DFT results

When SrRh2Ge2 in I4/mmm is calculated with PBEsol+DMFT, the γel is 3.495 mJ/(mol K²).
We ran PET-MAD, harmonic, on a structure that the potential relaxed and DFT didn't on BaAuGaSe3 in C2/m and found that its upper-to-lower edge frequency ratio of the lowest phonon band gap (machine-learning potential, 1 if no gap) is 1.35, its zero-point energy from a machine-learned potential is 22.8 meV/atom and its S_vib (298 K, MLIP) is 265.2 J/(mol K).
We ran r²SCAN on La2Ni4ZnSi3 in P-4m2 and found that its E_hull is 6 meV/atom, its cohesive energy is 4.88 eV per atom, its density of states at the Fermi level is 0.55 per eV per atom, its unrenormalized Sommerfeld coefficient γ0 is 13.0 mJ/(mol K²) and its mass per unit volume is 6.75 g cm⁻³.
We ran r²SCAN on orthorhombic lithium magnesium nitride (LiMgN) and found that its entropy of lattice vibrations at 50 K is 0.6 J/(mol K), its entropy of lattice vibrations at 100 K is 5.4 J/(mol K), its entropy of lattice vibrations at 200 K is 23.4 J/(mol K), its entropy of lattice vibrations at 298 K is 42.0 J/(mol K), its entropy of lattice vibrations at 600 K is 85.8 J/(mol K) and its entropy of lattice vibrations at 1000 K is 122.1 J/(mol K).